First-principles data

formula & symmetry & functional & shortest Mn nearest-neighbour distance [Å] & distance from Mn to its farthest first-shell neighbor [Å] \\
\hline
Mn2CoGe & F-43m & r2SCAN meta-GGA & 2.577 & 2.577 \\